Computed values

Ag5ZnGa4 (space group C2/m) by DFT-r2SCAN → electric field gradient V_zz at Zn -3.29 ×10²¹ V/m², Zn quadrupolar asymmetry parameter η_Q 0.42, absolute value of the nuclear quadrupole coupling constant of zinc 9.69 MHz, highest zero-field quadrupole resonance frequency of the Zn nuclei 2.82 MHz
C6H2CaO4S (space group Pbcm) by r2SCAN+rVV10 → electric field gradient V_zz at Ca 1.80 ×10²¹ V/m², Ca quadrupolar asymmetry parameter η_Q 0.37, absolute value of the nuclear quadrupole coupling constant of calcium 1.77 MHz, highest zero-field quadrupole resonance frequency of the Ca nuclei 0.375 MHz, electric field gradient V_zz at H 2.92 ×10²¹ V/m², H quadrupolar asymmetry parameter η_Q 0.05
Mg2CoGa (space group P63/mmc) by DFT-r2SCAN → electric field gradient V_zz at Mg -0.50 ×10²¹ V/m², Mg quadrupolar asymmetry parameter η_Q 0.19, absolute value of the nuclear quadrupole coupling constant of magnesium 2.39 MHz, highest zero-field quadrupole resonance frequency of the Mg nuclei 0.711 MHz, electric field gradient V_zz at Co -3.90 ×10²¹ V/m², Co quadrupolar asymmetry parameter η_Q 0.54
Sc3TeSe (space group P21/m) by DFT-r2SCAN → electric field gradient V_zz at Te 13.1 ×10²¹ V/m², Te quadrupolar asymmetry parameter η_Q 0.02, electric field gradient V_zz at Se 4.90 ×10²¹ V/m², Se quadrupolar asymmetry parameter η_Q 0.39
Sn2Al3RuSc3 (space group P-62m) by DFT-r2SCAN → electric field gradient V_zz at Sc -1.80 ×10²¹ V/m², Sc quadrupolar asymmetry parameter η_Q 0.63, absolute value of the nuclear quadrupole coupling constant of scandium 9.59 MHz, highest zero-field quadrupole resonance frequency of the Sc nuclei 1.97 MHz, electric field gradient V_zz at Ru -0.52 ×10²¹ V/m², Ru quadrupolar asymmetry parameter η_Q 0.00
Ir5FeMg2B2 (space group P4/mbm) by DFT-r2SCAN → electric field gradient V_zz at B 0.31 ×10²¹ V/m², absolute value of the nuclear quadrupole coupling constant of boron 0.307 MHz, highest zero-field quadrupole resonance frequency of the B nuclei 0.153 MHz
Cs2TeF7 (space group C2/c) by DFT-r2SCAN → electric field gradient V_zz at Cs 4.07 ×10²¹ V/m², Cs quadrupolar asymmetry parameter η_Q 0.69, absolute value of the nuclear quadrupole coupling constant of cesium 0.338 MHz, highest zero-field quadrupole resonance frequency of the Cs nuclei 0.069 MHz, electric field gradient V_zz at Te 4.96 ×10²¹ V/m², Te quadrupolar asymmetry parameter η_Q 0.57
Hf2CS (space group R3m) by DFT-r2SCAN → electric field gradient V_zz at C 0.22 ×10²¹ V/m², C quadrupolar asymmetry parameter η_Q 0.00, electric field gradient V_zz at S 2.61 ×10²¹ V/m², S quadrupolar asymmetry parameter η_Q 0.00, absolute value of the nuclear quadrupole coupling constant of sulfur 4.38 MHz, highest zero-field quadrupole resonance frequency of the S nuclei 2.19 MHz
CuRu5Nb2B2 (space group P4/mbm) by DFT-r2SCAN → electric field gradient V_zz at Nb 3.49 ×10²¹ V/m², Nb quadrupolar asymmetry parameter η_Q 0.02, absolute value of the nuclear quadrupole coupling constant of niobium 27.0 MHz, highest zero-field quadrupole resonance frequency of the Nb nuclei 4.50 MHz, electric field gradient V_zz at Cu 0.16 ×10²¹ V/m², Cu quadrupolar asymmetry parameter η_Q 0.00
SnZn4La5 (space group P4/mmm) by DFT-r2SCAN → electric field gradient V_zz at Sn -14.4 ×10²¹ V/m², Sn quadrupolar asymmetry parameter η_Q 0.00
AuNi (space group P4/nmm) by DFT-r2SCAN → electric field gradient V_zz at Ni -1.91 ×10²¹ V/m², Ni quadrupolar asymmetry parameter η_Q 0.00, absolute value of the nuclear quadrupole coupling constant of nickel 7.49 MHz, highest zero-field quadrupole resonance frequency of the Ni nuclei 3.74 MHz
CuBaS2 (space group P4/nmm) by DFT-r2SCAN → electric field gradient V_zz at Ba 5.86 ×10²¹ V/m², Ba quadrupolar asymmetry parameter η_Q 0.00, absolute value of the nuclear quadrupole coupling constant of barium 33.5 MHz, highest zero-field quadrupole resonance frequency of the Ba nuclei 16.7 MHz, electric field gradient V_zz at Cu -6.75 ×10²¹ V/m², Cu quadrupolar asymmetry parameter η_Q 0.00
K2Co3(P2O7)2·2H2O (space group P21/c) by r2SCAN+U → electric field gradient V_zz at K -1.06 ×10²¹ V/m², K quadrupolar asymmetry parameter η_Q 0.80, absolute value of the nuclear quadrupole coupling constant of potassium 1.55 MHz, highest zero-field quadrupole resonance frequency of the K nuclei 0.855 MHz
U3RaK4O12 (space group R-3m) by DFT-r2SCAN → electric field gradient V_zz at Ra 4.67 ×10²¹ V/m², Ra quadrupolar asymmetry parameter η_Q 0.00, electric field gradient V_zz at U 55.8 ×10²¹ V/m², U quadrupolar asymmetry parameter η_Q 0.19
Zr6NbZn (space group Fmmm) by DFT-r2SCAN → electric field gradient V_zz at Nb 3.40 ×10²¹ V/m², Nb quadrupolar asymmetry parameter η_Q 0.57, absolute value of the nuclear quadrupole coupling constant of niobium 26.3 MHz, highest zero-field quadrupole resonance frequency of the Nb nuclei 4.27 MHz, electric field gradient V_zz at Zn 0.43 ×10²¹ V/m², Zn quadrupolar asymmetry parameter η_Q 0.94
Cs2NaErF6 (space group Fm-3m) by DFT-r2SCAN → electric field gradient V_zz at Cs 0.00 ×10²¹ V/m², electric field gradient V_zz at Na 0.00 ×10²¹ V/m², electric field gradient V_zz at Er 0.00 ×10²¹ V/m², electric field gradient V_zz at F 1.18 ×10²¹ V/m², F quadrupolar asymmetry parameter η_Q 0.00
Zn3Pd9La (space group C2/m) by DFT-r2SCAN → electric field gradient V_zz at La -1.67 ×10²¹ V/m², La quadrupolar asymmetry parameter η_Q 0.02, absolute value of the nuclear quadrupole coupling constant of lanthanum 8.31 MHz, highest zero-field quadrupole resonance frequency of the La nuclei 1.78 MHz
C21H16NOP (space group P-1) by r2SCAN+rVV10 → electric field gradient V_zz at P -12.6 ×10²¹ V/m², P quadrupolar asymmetry parameter η_Q 0.03, electric field gradient V_zz at O -13.2 ×10²¹ V/m², O quadrupolar asymmetry parameter η_Q 0.61, absolute value of the nuclear quadrupole coupling constant of oxygen 8.15 MHz, highest zero-field quadrupole resonance frequency of the O nuclei 2.30 MHz
IrCuB (space group Fdd2) by DFT-r2SCAN → electric field gradient V_zz at Cu 2.72 ×10²¹ V/m², Cu quadrupolar asymmetry parameter η_Q 0.65, absolute value of the nuclear quadrupole coupling constant of copper 14.5 MHz, highest zero-field quadrupole resonance frequency of the Cu nuclei 7.72 MHz, electric field gradient V_zz at B -1.21 ×10²¹ V/m², B quadrupolar asymmetry parameter η_Q 0.74
Hf4Ru5Sn (space group P4/mmm) by DFT-r2SCAN → electric field gradient V_zz at Sn -7.86 ×10²¹ V/m², Sn quadrupolar asymmetry parameter η_Q 0.00
Pt9ScY2 (space group P4/mmm) by DFT-r2SCAN → electric field gradient V_zz at Y 0.14 ×10²¹ V/m², Y quadrupolar asymmetry parameter η_Q 0.00, electric field gradient V_zz at Sc -0.33 ×10²¹ V/m², Sc quadrupolar asymmetry parameter η_Q 0.00, absolute value of the nuclear quadrupole coupling constant of scandium 1.78 MHz, highest zero-field quadrupole resonance frequency of the Sc nuclei 0.381 MHz
WTa3 (space group Cmcm) by DFT-r2SCAN → electric field gradient V_zz at W 2.60 ×10²¹ V/m², W quadrupolar asymmetry parameter η_Q 0.69
Sc2Y2Ge2O (space group I4/mmm) by DFT-r2SCAN → electric field gradient V_zz at Ge -0.63 ×10²¹ V/m², Ge quadrupolar asymmetry parameter η_Q 0.00, absolute value of the nuclear quadrupole coupling constant of germanium 2.98 MHz, highest zero-field quadrupole resonance frequency of the Ge nuclei 0.497 MHz, electric field gradient V_zz at O 3.06 ×10²¹ V/m², O quadrupolar asymmetry parameter η_Q 0.00
Bi2GaIn5 (space group Pbam) by r2SCAN+rVV10 → electric field gradient V_zz at Ga -2.06 ×10²¹ V/m², Ga quadrupolar asymmetry parameter η_Q 0.76, absolute value of the nuclear quadrupole coupling constant of gallium 8.50 MHz, highest zero-field quadrupole resonance frequency of the Ga nuclei 4.65 MHz, electric field gradient V_zz at Bi 13.5 ×10²¹ V/m², Bi quadrupolar asymmetry parameter η_Q 0.55